Calculated properties

crystal	symmetry	method	lattice vibrational free energy at 50 K [meV atom⁻¹]	lattice vibrational free energy at 100 K [meV atom⁻¹]	lattice vibrational free energy at 200 K [meV atom⁻¹]	lattice vibrational free energy at 298 K [meV atom⁻¹]	lattice vibrational free energy at 600 K [meV atom⁻¹]	lattice vibrational free energy at 1000 K [meV atom⁻¹]
Cu₂MgSe₂	R-3m, #166	r2SCAN meta-GGA	25	20	-3	-38	-187	-444
Sr2SmNbO6	P21/c	r2SCAN meta-GGA	54	51	39	18	-85	-278
rubidium tetrathiophosphate	Pnma, #62	r2SCAN+rVV10	34	28	4	-30	-175	-426
Mg3B7O13F	R3c	r2SCAN meta-GGA	119	118	115	108	58	-55
Mn₂VO₃(PO₄)	Cm, #8	r2SCAN+U	79	77	68	52	-30	-192
Zr₃TiS₈	R-3m, #166	r2SCAN+rVV10	40	37	22	-2	-119	-333
calcia	P6₃/mmc, #194	r2SCAN meta-GGA	56	55	46	30	-60	-236
Ba₃Al₂F₁₂	Pnnm, #58	r2SCAN meta-GGA	52	50	37	15	-91	-288